| Crystal | Space group | Theory | Result |
|---|---|---|---|
| CaPtGa | Pnma | r2SCAN+rVV10 | cell volume V (12 atoms) 234.5 Å³ |
| InGaAlAs₃ | P3m1 | PBE | cell volume V (Z = 1) 153.7 Å³ |